[r2SCAN] trigonal BaLaCu₂As₂ in P-3m1, #164: optical dielectric constant (real part, 633 nm) = 12, optical dielectric constant (imaginary part, 633 nm) = 19